First-principles data

Formula, Symmetry, Method, Result
Ca11Si4O18S, I4/mmm, DFT-r2SCAN, hole effective mass along the c axis 0.51 m₀
Sm4Si2O7S3, I4_1/amd, DFT-r2SCAN, hole effective mass in the ab plane 18 m₀; hole effective mass along the c axis 6.4 m₀
InHf2P3O12, R-3c, DFT-r2SCAN, hole effective mass in the ab plane 18 m₀; hole effective mass along the c axis 6.3 m₀
NpCoK2O6, I4/mmm, r2SCAN+U, hole effective mass in the ab plane 1.6 m₀
Li2HfI6, R-3, r2SCAN+rVV10, hole effective mass in the ab plane 2.3 m₀; hole effective mass along the c axis 0.57 m₀
Ge3SeS2, P2_1/m, r2SCAN+rVV10, hole mass 9° off the bc-plane normal 0.40 m₀; b-axis hole effective mass 0.92 m₀; hole effective mass at 9° from the c axis 2.2 m₀
VCrRbI6, P312, r2SCAN+U+rVV10, hole effective mass in the ab plane 18 m₀; hole effective mass along the c axis 9.5 m₀
Ag2Ge3Br8, C2/m, r2SCAN+rVV10, hole effective mass mh* at 4° from [100] 0.60 m₀; b-axis hole effective mass 0.68 m₀; hole effective mass at 4° from the normal to the ab plane 1.6 m₀
SbAs3Se6, P2_1/m, r2SCAN+rVV10, b-axis hole effective mass 0.35 m₀; hole effective mass mh* at 5° from [100] 0.70 m₀; hole effective mass at 5° from the normal to the ab plane 7.0 m₀
ordered TiRhSb0.5As0.5, Pm, DFT-r2SCAN, b-axis hole effective mass 0.78 m₀; hole mass 10° off the bc-plane normal 0.88 m₀; hole effective mass at 10° from the c axis 1.1 m₀
AcFrPo2, R-3m, r2SCAN+rVV10, hole effective mass in the ab plane 0.58 m₀; hole effective mass along the c axis 2.5 m₀
TiFe3Bi3BaO12, R3, r2SCAN+U, hole effective mass in the ab plane 6.8 m₀; hole effective mass along the c axis 23 m₀
CaB12C2, Imma, DFT-r2SCAN, hole mass along the a-axis 0.83 m₀; b-axis hole effective mass 1.1 m₀; hole effective mass along the c axis 2.1 m₀
UCm2N4, Pbam, DFT-r2SCAN, b-axis hole effective mass 1.4 m₀; hole mass along the a-axis 1.5 m₀; hole effective mass along the c axis 2.2 m₀
Pb2Pd(SeO3)2Cl2, P21/c, DFT-r2SCAN, hole effective mass perpendicular to the ab plane 1.4 m₀; b-axis hole effective mass 2.0 m₀; hole mass along the a-axis 2.4 m₀
Mn3Ga2Cl8, C2/m, r2SCAN+U+rVV10, hole mass 15° off the bc-plane normal 2.2 m₀; hole effective mass at 15° from the c axis 3.3 m₀; b-axis hole effective mass 3.7 m₀